Computed values

formula & symmetry & theory & remark & average v$_F$ [10⁵ m/s] \\
\hline
CsCl-type YSb & Pm-3m & r²SCAN & doubtful & 3.619 \\
tetragonal Mg$_2$PtAg & P4/mmm & DFT-LDA & - & 8.862 \\